Calculations on Nb(110)/baddeleyite-structured ZrO2(001) with r2SCAN+rVV10 (remark: this method failed a lab check: a work of adhesion's change between two substrates) yield an ideal work of separation (W_sep) of 2.42 J/m², a work of adhesion (lesser of the work of separation and twice the metal surface energy) of 2.42 J/m² and a Young's contact angle of 91 deg.
Calculations on Al(111) on top of ThSiO4(100) with r2SCAN+rVV10 (remark: this method failed a lab check: work of separation) yield a separation work of 1.05 J/m².